HSE06 run on palladium rhodium selenide (PdRh₂Se₄) (C2/m, No. 12) finished: theoretical electronic band gap = 0.00 eV